Ca₂N₂H [C2/c, #15] by HISS → conventional cell volume 294.5 Å³, number of atoms in the cell 20, volume per atom 14.73 Å³
LiAl(CN2)2 [Pbcn] by HSEsol → conventional cell volume (32 atoms) 310.4 Å³